{"compound": "Sc2RuNi", "space_group": "P4/mmm", "system": "at 5 GPa", "method": "WC", "remark": "doubtful", "mean carrier speed at the Fermi energy [10⁵ m/s]": 3.884}
{"compound": "Sr2CoGe", "space_group": "R3m", "system": "+2% uniaxial strain along [0001]", "method": "SG4", "remark": "doubtful", "mean carrier speed at the Fermi energy [10⁵ m/s]": 2.649}
{"compound": "BaIr", "space_group": "R-3m", "system": "at 8 GPa", "method": "r2SCAN", "mean carrier speed at the Fermi energy [10⁵ m/s]": 2.803, "largest on-site spin moment [μB]": 0.000}
{"compound": "L1₂-ordered Pt3Ag", "method": "MN12-L", "mean carrier speed at the Fermi energy [10⁵ m/s]": 4.490}
{"compound": "MgBi", "space_group": "P6_3/mmc", "system": "lattice fixed to that of LiBi", "method": "r2SCAN", "mean carrier speed at the Fermi energy [10⁵ m/s]": 8.627}
{"compound": "Ni3Ga", "space_group": "I4/mmm", "system": "uniaxial strain ε = +1.5% along [110]", "method": "PBEsol", "mean carrier speed at the Fermi energy [10⁵ m/s]": 1.821, "energy difference ΔE with respect to the unstrained lattice [meV/atom]": 0.956, "longitudinal stress in uniaxial tension (+) or compression (−) [GPa]": 2.137}
{"compound": "IrCuAl2", "space_group": "P-6m2", "system": "lattice fixed to that of NiCuAl2", "method": "LDA", "remark": "doubtful", "mean carrier speed at the Fermi energy [10⁵ m/s]": 5.347}
{"compound": "Cu3Ag", "space_group": "I4/mmm", "system": "lattice fixed to that of Cu3In", "method": "r2SCAN", "remark": "doubtful", "mean carrier speed at the Fermi energy [10⁵ m/s]": 11.24}
{"compound": "AuSn2In", "space_group": "I4/mmm", "method": "r2SCAN", "remark": "doubtful", "mean carrier speed at the Fermi energy [10⁵ m/s]": 11.58}
{"compound": "HfN", "space_group": "P6_3/mmc", "system": "uniaxial strain ε = -2.25% along [0001]", "method": "HISS", "remark": "doubtful", "mean carrier speed at the Fermi energy [10⁵ m/s]": 8.860}
{"compound": "Cu2SbTe", "space_group": "P-6m2", "method": "r2SCAN", "remark": "doubtful", "mean carrier speed at the Fermi energy [10⁵ m/s]": 8.268}
{"compound": "Au3Ge", "space_group": "Pm-3m", "method": "r2SCAN", "remark": "doubtful", "mean carrier speed at the Fermi energy [10⁵ m/s]": 9.370}